Calculated properties

SrAu2SiSe4 (I222)
functional: r²SCAN+rVV10
C11: 83.5 GPa
C12: 18.7 GPa
C13: 33.1 GPa
C22: 50.8 GPa
C23: 25.0 GPa
C33: 33.6 GPa

Hf-Fe-Ni compound Hf3FeNi2 (P4/mmm)
functional: PBEsol+DMFT
calculated band gap: 0.0 eV

Ba3Al4 (Immm), (100) surface, 11.4 Å film
functional: TASK
E_vac − EF: 2.3 eV

AgCuInCl6 (C2)
functional: r²SCAN shifted to the HSE06 gap
calculated optical absorption onset relative to Eg: 0.30 eV
direct absorption edge (α = 10 μm⁻¹): 2.18 eV
direct optical absorption coefficient α at λ = 589 nm: 4.6 per μm
limiting efficiency of a 0.5-micrometre-thick solar cell based on the direct absorption spectrum: 18.0 %